Task: estimate the LDA (VWN) result for Pt2ZnGe2 (11-20) (P-3m1) (d_slab = 8.6 Å).
Answer: density of states within about 0.2 eV of the Fermi level 0.312 states/eV per atom

Task: estimate the r2SCAN result for Sc2SbAs (10-14) (R-3m).
Answer: work function 4.3 eV

Task: estimate the r2SCAN result for Co3Au (Pccm).
Answer: volume 13 Å³ per atom

Q: What does r2SCAN+U+rVV10 give for RbKNiBr4 (P21/m)?
A: The energy above hull is 52 meV/atom and the density is 3.67 g/cm³.